Computed values

AgAlS2 (R-3m) / RPA@r2SCAN / formation enthalpy -0.98 eV per atom